DFT results

Sc2TiAl (P4/mmm, no. 123) | r2SCAN meta-GGA (remark: the magnetic order is undecided) | maximum magnetic moment on an individual atom: 1.35 Bohr magnetons | spontaneous magnetization: 0.36 T | absolute DOS spin polarization at E_F: 15 % | E(lowest non-FM order) − E(FM): 2 meV per magnetic atom
P63mc GaN(11-20) on P-62m CaP(10-10) | r²SCAN+rVV10 | work of separation: 1.61 J/m² | shortest nearest-neighbor distance across the interface: 2.32 Å | interface dipole (ID): 1.64 eV